{"compound": "InAl2BiSb2", "space_group": "P-4m2", "method": "r2SCAN+rVV10", "total magnetic moment [μB/formula unit]": 0.00}
{"compound": "Na5Al(PO4)2F2", "space_group": "P-3, #147", "method": "r²SCAN", "total magnetic moment [μB/formula unit]": 0.00}
{"compound": "Mn3InN", "space_group": "Pm-3m", "method": "PBEsol", "total magnetic moment [μB/formula unit]": 0.00}
{"compound": "Lu3PtTeI2", "space_group": "R3m, #160", "method": "optB86b-vdW", "total magnetic moment [μB/formula unit]": 0.00}
{"compound": "Mg3Al2Sb4", "space_group": "C2/c", "method": "HSE06", "total magnetic moment [μB/formula unit]": 0.00}
{"compound": "VON", "space_group": "P4/nmm, #129", "method": "r2SCAN+D4", "total magnetic moment [μB/formula unit]": 0.00}
{"compound": "SrZnSnSe4", "space_group": "Ama2, #40", "method": "r2SCAN+rVV10", "total magnetic moment [μB/formula unit]": 0.00}
{"compound": "Mn4B3C", "space_group": "Amm2", "method": "PBE", "total magnetic moment [μB/formula unit]": 0.00}